Simulation summary

Mn2GaO6 (Pnma) by DFT-r2SCAN -> volume of the unit cell (36 atoms) 365.0 Å³
wolframite-type magnesium molybdate by DFT-PBE -> unit cell volume (12 atoms) 134.9 Å³
LaMg4Zn (P-62m) by DFT-r2SCAN -> unit cell volume (Z = 3) 430.6 Å³, volume per atom 23.92 Å³
Ca2Mg12In7 (P-3) by DFT-r2SCAN -> cell volume (Z = 1) 503.8 Å³
Sr$_2$CaWO$_6$ (No. 59) by DFT-r2SCAN -> cell volume 285.0 Å³, number of atoms in the cell 20
TiPdNiAl (No. 216) by DFT-HSE06 -> conventional cell volume 220.5 Å³, number of formula units Z 4
CdZn3Te4 (P-4m2) by DFT (LDA) -> conventional cell volume (8 atoms) 228.2 Å³, volume per atom 28.52 Å³
Al$_2$Rh (No. 123) by MACE-MPA-0 (machine-learned potential) -> unit cell volume (3 atoms) 50.55 Å³, volume per atom 16.85 Å³
SnNOF$_5$ (No. 9) by r²SCAN+rVV10 -> volume of the conventional unit cell (32 atoms) 465.9 Å³
Ta5Nb4Ru (P4/mmm) by DFT-r2SCAN -> unit-cell volume (10 atoms) 175.0 Å³
Pb$_3$Hg$_2$S$_5$ (No. 160) by rev-vdW-DF2 -> unit cell volume (hexagonal axes) 806.7 Å³, number of atoms in the cell 30
AuInGe$_2$O$_6$ (No. 146) by DFT-PBEsol -> volume of the unit cell (hexagonal axes, Z = 3) 323.8 Å³
RhNiZn2 (P4/mmm) by HSE03 -> unit cell volume 50.85 Å³, number of formula units Z 1
ThSb$_2$ (thorium diantimonide) (No. 129) by r²SCAN+SOC -> volume of the conventional unit cell 179.0 Å³, number of formula units Z 2
BiSb$_3$Se$_3$Te$_3$ (No. 160) by PBE+D3(BJ) -> cell volume (hexagonal axes, 30 atoms) 875.3 Å³
CsF$_3$ (cesium trifluoride) (No. 58) by DFT-r2SCAN -> cell volume 201.3 Å³, number of formula units Z 2
hcp titanium by DFT (LDA) -> cell volume V (2 atoms) 32.24 Å³, volume per atom 16.12 Å³
CuAu-ordered InGaSb$_2$ by DFT-PBE -> unit cell volume (4 atoms) 132.8 Å³
BaSn5 (P6/mmm) by revPBE -> conventional cell volume (Z = 1) 190.1 Å³
Re3Pt (Pm-3m) by DFT (LDA) -> unit-cell volume 57.60 Å³, number of formula units Z 1, volume per atom 14.40 Å³
beta-sodium azide by DFT-r2SCAN -> conventional cell volume (hexagonal axes, Z = 3) 172.1 Å³
MgScHf (No. 156) by DFT-PBEsol -> cell volume V 67.38 Å³, number of atoms in the cell 3
Eu$_2$FeP$_2$ (No. 72) by DFT-r2SCAN -> cell volume 453.0 Å³, number of atoms in the cell 20
NbTe2 (R3m) by r²SCAN+D3(BJ) -> cell volume V (hexagonal axes) 241.9 Å³, number of atoms in the cell 9, volume per atom 26.88 Å³
NaTaO3 (Amm2) by DFT-r2SCAN -> unit cell volume (Z = 2) 123.3 Å³
Li$_2$HgSiTe$_4$ (No. 121) by DFT-r2SCAN -> unit cell volume (16 atoms) 488.9 Å³, volume per atom 30.55 Å³
Cu$_2$MgSnS$_4$ (copper magnesium tin sulfide) (No. 6) by DFT-r2SCAN -> cell volume (Z = 1) 148.8 Å³, volume per atom 18.60 Å³
CsAgTe (No. 129) by TPSSh -> conventional cell volume 217.7 Å³, number of formula units Z 2
Cs$_2$AgTeCl (No. 187) by DFT-r2SCAN -> unit cell volume (5 atoms) 199.2 Å³
TlGaTe$_2$ (thallium gallium telluride) (No. 140) by DFT-PBEsol -> unit cell volume 471.8 Å³, number of atoms in the cell 16
Fe$_2$CoNi (No. 10) by DFT-PBEsol -> volume of the unit cell (Z = 1) 43.51 Å³, volume per atom 10.88 Å³
Sr$_2$Mg$_2$Zn$_3$AuGa$_4$ (No. 8) by MACE-MPA-0 (machine-learned potential) -> cell volume V 515.2 Å³, number of atoms in the cell 24